DFT results

1. MgAs4 in P41212: DFT-r2SCAN S_vib(50 K) 18.0 J/(mol K), S_vib(100 K) 56.0 J/(mol K), S_vib(200 K) 120.5 J/(mol K), S_vib(298 K) 165.5 J/(mol K), S_vib(600 K) 249.5 J/(mol K), S_vib(1000 K) 312.5 J/(mol K)
2. zinc beryllium selenide ZnBe₂Se₃ in Cc, No. 9: DFT-r2SCAN S_vib(50 K) 13.8 J/(mol K), S_vib(100 K) 47.4 J/(mol K), S_vib(200 K) 109.8 J/(mol K), S_vib(298 K) 157.2 J/(mol K), S_vib(600 K) 252.6 J/(mol K), S_vib(1000 K) 327.0 J/(mol K)
3. Mg-In-Ga compound MgIn₃Ga in P1̄, No. 2: DFT-r2SCAN E_coh per atom 2.38 eV/atom, density of states at the Fermi level 0.36 per eV per atom, unrenormalised electronic heat capacity coefficient 4.25 mJ/(mol K²), density 6.23 g cm⁻³
4. Ba3PdAl10O20 in C2/m: DFT-r2SCAN constant-volume heat capacity at 50 K 78 J/(mol K), constant-volume heat capacity at 100 K 207 J/(mol K), constant-volume heat capacity at 200 K 435 J/(mol K), constant-volume heat capacity at 298 K 581 J/(mol K), constant-volume heat capacity at 600 K 758 J/(mol K), constant-volume heat capacity at 1000 K 813 J/(mol K)
5. Rh₄Ge₃Sb in Pm, No. 6: DFT-r2SCAN hull distance 22 meV/atom, E_coh per atom 5.04 eV/atom, density of states at the Fermi level 0.30 per eV per atom, unrenormalised electronic heat capacity coefficient 5.76 mJ/(mol K²), density 9.70 g cm⁻³, heat of formation with spin-orbit effects included -0.545 eV/atom
6. Ba-Sr-Au compound Ba₈SrAu₄ in C2/m, No. 12: DFT-r2SCAN hull distance 20 meV/atom, E_coh per atom 2.95 eV/atom, density of states at the Fermi level 0.80 per eV per atom, unrenormalised electronic heat capacity coefficient 24.6 mJ/(mol K²), density 5.02 g cm⁻³, heat of formation with spin-orbit effects included -0.506 eV/atom
7. Lu-Rh-Ni compound Lu₃RhNi₂ in P4/mmm, No. 123: PBEsol+DMFT Sommerfeld coefficient γ 8.946 mJ/(mol K²)
8. palladium indium germanide Pd₅In₂Ge in Pbam, No. 55: DFT-r2SCAN hull distance 23 meV/atom, E_coh per atom 4.19 eV/atom, density of states at the Fermi level 0.34 per eV per atom, unrenormalised electronic heat capacity coefficient 6.48 mJ/(mol K²), density 10.7 g cm⁻³
9. Ta5Cr4Mn in P4/mmm: DFT-r2SCAN hull distance 68 meV/atom, E_coh per atom 5.66 eV/atom, density of states at the Fermi level 0.64 per eV per atom, unrenormalised electronic heat capacity coefficient 15.2 mJ/(mol K²), density 13.2 g cm⁻³, heat of formation with spin-orbit effects included 0.025 eV/atom
10. boron thiophosphate (BPS4) in I222, No. 23: r2SCAN+rVV10 S_vib(50 K) 18.0 J/(mol K), S_vib(100 K) 46.2 J/(mol K), S_vib(200 K) 97.2 J/(mol K), S_vib(298 K) 138.6 J/(mol K), S_vib(600 K) 228.6 J/(mol K), S_vib(1000 K) 301.2 J/(mol K)
11. Pt-Al-Sn compound Pt₄Al₃Sn₅ in P4̄3m, No. 215: PET-OMAD-S (machine-learned potential) mean coefficient of linear thermal expansion at T = 300 K 13.02 ppm/K, average Grüneisen parameter at 300 K 2.207, isobaric heat capacity Cp at T = 300 K 292.8 J/(mol K), S at 298.15 K 449.4 J/(mol K)
12. VTa2N3 in R32, on the lattice of VW2N3: PBEsol+DMFT Sommerfeld coefficient γ 0.600 mJ/(mol K²)
13. Cu3Al in Pmmm: DFT-r2SCAN hull distance 52 meV/atom, E_coh per atom 3.97 eV/atom, density of states at the Fermi level 0.27 per eV per atom, unrenormalised electronic heat capacity coefficient 2.56 mJ/(mol K²), density 7.44 g cm⁻³
14. Rh-Au-Zn compound RhAuZn in P6₃/mmc, No. 194: DFT-r2SCAN hull distance 91 meV/atom, E_coh per atom 3.65 eV/atom, density of states at the Fermi level 0.16 per eV per atom, unrenormalised electronic heat capacity coefficient 1.14 mJ/(mol K²), density 13.59 g cm⁻³, heat of formation with spin-orbit effects included -0.217 eV/atom
15. PbAl2O4 in Ama2: r2SCAN, harmonic ratio of upper to lower edge energy of the lowest-energy phonon gap with the r2SCAN meta-GGA (taken as 1 if gapless) 1.06, zero-point energy (ZPE) calculated with r2SCAN 76.7 meV/atom, DFT (r2SCAN) vibrational entropy at T = 298 K 140.0 J/(mol K)
16. Sc₂SeS in R3m, No. 160: PET-OMAD-S (machine-learned potential) S at 298.15 K 110.52 J/(mol K)
17. gold tin phosphide AuSnP₂ in C2/m, No. 12: DFT-r2SCAN hull distance 30 meV/atom, E_coh per atom 3.46 eV/atom, density of states at the Fermi level 0.24 per eV per atom, unrenormalised electronic heat capacity coefficient 2.28 mJ/(mol K²), density 7.50 g cm⁻³, heat of formation with spin-orbit effects included -0.098 eV/atom
18. Ni-Al compound Ni₅Al in Cmmm, No. 65, uniaxial [001] strain of -4.5%: PBEsol+DMFT Sommerfeld coefficient γ 47.130 mJ/(mol K²)
19. V2Cr2C3 in C2/m: DFT-r2SCAN constant-volume heat capacity at 50 K 7.7 J/(mol K), constant-volume heat capacity at 100 K 39.9 J/(mol K), constant-volume heat capacity at 200 K 91.7 J/(mol K), constant-volume heat capacity at 298 K 122.5 J/(mol K), constant-volume heat capacity at 600 K 157.5 J/(mol K), constant-volume heat capacity at 1000 K 168.0 J/(mol K)
20. lanthanum copper tin germanide La₂Cu₃SnGe₄ in P4̄m2, No. 115: DFT-r2SCAN hull distance 116 meV/atom, E_coh per atom 4.29 eV/atom, density of states at the Fermi level 0.24 per eV per atom, unrenormalised electronic heat capacity coefficient 5.7 mJ/(mol K²), density 7.40 g cm⁻³, heat of formation with spin-orbit effects included -0.456 eV/atom
21. PrCm5N6 in C2/m: DFT-r2SCAN (remark: 4f levels left out) hull distance 7 meV/atom, density of states at the Fermi level 0.10 per eV per atom, unrenormalised electronic heat capacity coefficient 0.28 ×10⁻⁴ k_B/K per atom, density 12.43 g cm⁻³, net moment of the non-4f electrons 34.94 μB per formula unit
22. Mg-In-Sn compound Mg₃In₂Sn₃ in C2, No. 5: DFT-r2SCAN hull distance 149 meV/atom, E_coh per atom 2.46 eV/atom, density of states at the Fermi level 0.40 per eV per atom, unrenormalised electronic heat capacity coefficient 7.52 mJ/(mol K²), density 5.47 g cm⁻³, heat of formation with spin-orbit effects included 0.002 eV/atom
23. V-Fe-Rh compound VFe₄Rh in Cmmm, No. 65: DFT-r2SCAN hull distance 0.0 meV/atom, E_coh per atom 4.97 eV/atom, density of states at the Fermi level 0.62 per eV per atom, unrenormalised electronic heat capacity coefficient 8.70 mJ/(mol K²), density 8.28 g cm⁻³
24. titanium vanadium tin oxide TiV₂SnO in Cmcm, No. 63: PBEsol+DMFT Sommerfeld coefficient γ 10.215 mJ/(mol K²)
25. Zn-Ga-Al compound Zn₂Ga₇Al₂ in C2/m, No. 12: DFT-r2SCAN hull distance 125 meV/atom, E_coh per atom 2.60 eV/atom, density of states at the Fermi level 0.32 per eV per atom, unrenormalised electronic heat capacity coefficient 8.2 mJ/(mol K²), density 5.71 g cm⁻³
26. LiTaAl2 in P4/mmm: r2SCAN, harmonic ratio of upper to lower edge energy of the lowest-energy phonon gap with the r2SCAN meta-GGA (taken as 1 if gapless) 1.3, zero-point energy (ZPE) calculated with r2SCAN 49.5 meV/atom, DFT (r2SCAN) vibrational entropy at T = 298 K 98.0 J/(mol K)
27. Y2(CN2)3 in C2/m: DFT-r2SCAN 300 K volume 12.90 Å3/atom, mass density at 300 K 3.49 g cm⁻³, static-lattice bulk modulus 96 GPa, bulk modulus K at T = 0 K 94 GPa, bulk modulus K at T = 300 K 92 GPa, isobaric heat capacity at 300 K 180 J/(mol K)
28. copper mercury cobalt sulfide Cu₃HgCo₄S₈ in R3̄m, No. 166: PBEsol+DMFT Sommerfeld coefficient γ 18.85 mJ/(mol K²)
29. barium hafnium nitride BaHfN₂ in P4/nmm, No. 129: DFT-r2SCAN constant-volume heat capacity at 50 K 24.4 J/(mol K), constant-volume heat capacity at 100 K 46.8 J/(mol K), constant-volume heat capacity at 200 K 70.4 J/(mol K), constant-volume heat capacity at 298 K 82.0 J/(mol K), constant-volume heat capacity at 600 K 94.4 J/(mol K), constant-volume heat capacity at 1000 K 97.6 J/(mol K)
30. barium magnesium silicide BaMgSi in Pnma, No. 62: DFT-r2SCAN constant-volume heat capacity at 50 K 23.7 J/(mol K), constant-volume heat capacity at 100 K 48.6 J/(mol K), constant-volume heat capacity at 200 K 66.0 J/(mol K), constant-volume heat capacity at 298 K 70.5 J/(mol K), constant-volume heat capacity at 600 K 73.8 J/(mol K), constant-volume heat capacity at 1000 K 74.4 J/(mol K)
31. Ta-Rh-Al compound TaRh₂Al in Fm3̄m, No. 225: PBEsol+DMFT Sommerfeld coefficient γ 10.460 mJ/(mol K²)
32. magnesium chromium vanadium sulfide MgCrVS₄ in Imma, No. 74: DFT-r2SCAN constant-volume heat capacity at 50 K 23.8 J/(mol K), constant-volume heat capacity at 100 K 74.9 J/(mol K), constant-volume heat capacity at 200 K 133.7 J/(mol K), constant-volume heat capacity at 298 K 154.0 J/(mol K), constant-volume heat capacity at 600 K 169.4 J/(mol K), constant-volume heat capacity at 1000 K 172.9 J/(mol K)